Formula, Symmetry, Method, Calculated least direct gap [eV]
Bi2WO6, Aea2, HSE, 3.32